DFT results

| Crystal | Symmetry | Method | Result |
|---|---|---|---|
| tetragonal ordered Sn₀.₅Ge₀.₄Si₀.₁ | I4̄ | r2SCAN+SOC | unit cell volume 568.8 Å³; number of atoms in the cell 20 |
| rhombohedral C₄HfMoTa₂ | R3m | MACE-MPA-0 (machine-learned potential) | unit cell volume (hexagonal axes) 270.1 Å³; number of atoms in the cell 24 |
| monoclinic Cl₃FeOZn | P2₁ | r2SCAN+U+rVV10 | unit cell volume (Z = 2) 276.8 Å³ |
| Pb2SiGe3 | Cm | AM05 | unit cell volume (12 atoms) 336.8 Å³ |